Computed values

Calculations on L10 NiCu ((001) biaxial strain, ε_∥ = -2.4%, ε_⊥ = 0) with DFT (LDA) yield a frequency of the lowest Γ-point optical mode (negative values denote imaginary frequencies) of 211.0 cm-1.